Computed values

RbScGeS3 (P21/m) | r2SCAN+rVV10 | mh* along b: 0.60 m₀ | effective mass of holes in the [101] direction: 1.2 m₀
AuTaS3 (Pnma) | r2SCAN | mh* along b: 0.93 m₀ | mh* (∥ a): 1.2 m₀ | hole effective mass along c: 15 m₀
K2LiSbO4 (I-4) | r2SCAN | effective hole mass parallel to the ab plane: 9.2 m₀ | hole effective mass along c: 19 m₀
PdTeBrCl (P-1) | r2SCAN+rVV10 | hole mass 23° off [11−1]: 0.62 m₀ | hole mass 9° off [1−10]: 3.2 m₀ | hole mass 9° off [101]: 4.8 m₀
SnHgRb2Te4 (I-42m, no. 121) | r2SCAN+rVV10 | effective hole mass parallel to the ab plane: 0.91 m₀ | hole effective mass along c: 1.1 m₀
Cd3PCl3 (Pnma, no. 62) | r2SCAN+rVV10 | mh* (∥ a): 2.2 m₀ | mh* along b: 3.0 m₀ | hole effective mass along c: 3.4 m₀
CeOBr2 (P2_1/m, no. 11) | r2SCAN+rVV10 | effective hole mass along a direction 14° from the a axis: 1.6 m₀ | hole eff. mass (14° from ab-plane normal): 3.9 m₀ | mh* along b: 6.4 m₀
Rb5SrNbP4 (Cc) | r2SCAN+rVV10 | hole mass 14° off [10−1]: 2.5 m₀ | mh* along b: 4.5 m₀ | hole eff. mass (22° from ab-plane normal): 5.0 m₀
Ta4NpO12 (I4/mmm, no. 139) | r2SCAN | hole effective mass along c: 18 m₀
SnAuYSeS2 (Cmcm, no. 63) | r2SCAN+rVV10 | mh* along b: 0.22 m₀ | mh* (∥ a): 0.25 m₀ | hole effective mass along c: 1.5 m₀
ZnP4 (P2_1/c, no. 14) | r2SCAN | hole mass 5° off [10−1]: 0.14 m₀ | mh* along b: 0.24 m₀ | effective mass of holes at 26° to the bc-plane normal: 0.74 m₀
fergusonite YNbO4 (C2/c) | r2SCAN | hole eff. mass (22° from ab-plane normal): 1.3 m₀ | effective hole mass along a direction 22° from the a axis: 2.3 m₀ | mh* along b: 7.1 m₀
MgNa2SiSe4 (I-4, no. 82) | r2SCAN+rVV10 | effective hole mass parallel to the ab plane: 3.0 m₀ | hole effective mass along c: 1.2 m₀
NH6AsO4 (I-42d) | r2SCAN | effective hole mass parallel to the ab plane: 9.0 m₀ | hole effective mass along c: 29 m₀
VCs3Cl6 (P2_1/c, no. 14) | r2SCAN+U+rVV10 | effective hole mass along a direction 8° from the a axis: 16 m₀ | mh* along b: 41 m₀
C5H2Cl2N4 (P2_12_12_1, no. 19) | r2SCAN+rVV10 | mh* along b: 2.6 m₀ | hole effective mass along c: 12 m₀ | mh* (∥ a): 38 m₀
PuNpKCl6 (P-31c, no. 163) | r2SCAN+rVV10 | effective hole mass parallel to the ab plane: 35 m₀
Cu3Ti(PO4)4 (Pm) | r2SCAN | mh* along b: 1.0 m₀ | hole effective mass along c: 12 m₀
NpOCl2 (Immm, no. 71) | r2SCAN+rVV10 | mh* along b: 11 m₀ | hole effective mass along c: 12 m₀ | mh* (∥ a): 49 m₀
CoZnF6 (R-3, no. 148) | r2SCAN+U | effective hole mass parallel to the ab plane: 11 m₀ | hole effective mass along c: 33 m₀
K2RaSnPo4 (I-42m) | r2SCAN+rVV10 | effective hole mass parallel to the ab plane: 0.56 m₀ | hole effective mass along c: 4.2 m₀
Na2TiO2F (C2/m) | r2SCAN+U | mh* along b: 3.7 m₀ | mh* (∥ a): 16 m₀
MgLi2N2H2 (Pbcn, no. 60) | r2SCAN | hole effective mass along c: 0.72 m₀ | mh* along b: 1.9 m₀ | mh* (∥ a): 2.6 m₀
Hf2KN3 (Cmcm, no. 63) | r2SCAN | hole effective mass along c: 0.80 m₀ | mh* along b: 1.4 m₀ | mh* (∥ a): 1.7 m₀
RhGeS (P2_1, no. 4) | r2SCAN | effective mass of holes at 10° to the bc-plane normal: 0.34 m₀ | mh* along b: 0.78 m₀ | mh at 10° to [001]: 1.1 m₀
Hg2BaF8 (I422, no. 97) | r2SCAN | effective hole mass parallel to the ab plane: 46 m₀
Na3FeSiO7C (P2_1/m, no. 11) | r2SCAN+U | mh* along b: 2.0 m₀ | mh* (∥ a): 18 m₀ | hole effective mass along c: 43 m₀
C10H14Cl2CoN2O2 (P-1, no. 2) | r2SCAN+rVV10 | mh at 2° to [001]: 18 m₀
DySmS2I2 (Pmm2, no. 25) | r2SCAN+rVV10 | hole effective mass along c: 0.75 m₀ | mh* (∥ a): 1.1 m₀ | mh* along b: 1.6 m₀
Hg5I2 (C2/m, no. 12) | r2SCAN+rVV10 | mh* along b: 0.41 m₀ | hole eff. mass (2° from ab-plane normal): 0.63 m₀ | effective hole mass along a direction 2° from the a axis: 0.85 m₀
MnRbPO4 (P2_1, no. 4) | r2SCAN+U | mh* along b: 1.6 m₀
hexagonal perovskite Ta4Ba5O15 | r2SCAN | effective hole mass parallel to the ab plane: 2.6 m₀ | hole effective mass along c: 8.8 m₀